formula & method & calculated first layer's gap [eV] & calculated second layer's gap [eV] \\
\hline
AlxGa1−xN (x = 0.0625)/In0.25Al0.625Ga0.125N heterostructure, (0001) orientation, at the in-plane lattice constant of GaN & HSE06 with spin–orbit coupling & 3.346 & 3.343 \\